Within r2SCAN+rVV10, C49 ZrSi₂(010) grown on triclinic CaGe₂O₅(10-1), coincidence cell 3 (remark: this method failed a lab check: work of separation) is found to have a work of separation of 2.78 J/m².

C2/c LuNbO4(010) on Fm-3m Xe(111) was studied in r2SCAN+rVV10, where its work of separation equals 0.19 J/m², its shortest distance across equals 3.54 Å and its interface dipole equals 0.16 eV.

cubic HoTe(100) grown on bcc W(100), coincidence cell 4 was studied in r2SCAN+rVV10, where its work of separation equals 2.21 J/m², its shortest distance across equals 2.69 Å and its contact potential equals -1.04 eV.

monoclinic ZnV₂O₆(201) grown on cubic HfO₂(111) was studied in r2SCAN+rVV10, where its work of separation equals 1.02 J/m², its shortest distance across equals 1.92 Å and its interface dipole equals 0.874 eV.

a film of NiAl(110) on B-terminated ReB₂(0001) (rhenium diboride type) was studied in r2SCAN+rVV10, where its work of separation equals 2.80 J/m², its work of adhesion (at most twice the metal's surface energy) equals 2.80 J/m², its contact angle equals 66 degrees and its spacing equals 1.63 Å.

Within r2SCAN+rVV10, orthorhombic Ru₂Si(100) grown on rhombohedral Al₂O₃(0001) (remark: this method failed a lab check: work of separation) is found to have a work of separation of 1.91 J/m².

Within r2SCAN+rVV10, cubic Na₂Se(111) grown on monoclinic As₂Se₃(010) is found to have a work of separation of 0.350 J/m², a shortest distance across of 2.90 Å and an interface dipole of -0.782 eV.

a film of Ag(111) on NiSi₂(110) (fluorite type) was studied in r2SCAN+rVV10, where its work of separation equals 2.07 J/m², its work of adhesion (at most twice the metal's surface energy) equals 2.07 J/m², its contact angle equals 48 degrees and its spacing equals 2.23 Å.

Fm-3m ScSe(100) on P63/mmc Ho(10-10) was studied in r2SCAN+rVV10, where its work of separation equals 1.45 J/m², its shortest distance across equals 2.78 Å and its contact potential equals -0.49 eV.

orthorhombic AlGaN₂(010) [wurtzite (10-10)] grown on cubic CaTe(100) was studied in r2SCAN+rVV10, where its work of separation equals 0.70 J/m², its shortest distance across equals 2.45 Å and its interface dipole equals 0.41 eV.

Within r2SCAN+rVV10, Fm-3m TiN(100) on P63/mmc InSe(0001) (remark: this method failed a lab check: work of separation) is found to have a work of separation of 0.52 J/m².

orthorhombic BaZnF₄(010) grown on TiO₂(110) (P4₂/mnm) was studied in r2SCAN+rVV10, where its work of separation equals 0.48 J/m², its shortest distance across equals 2.12 Å and its interface dipole equals -1.18 eV.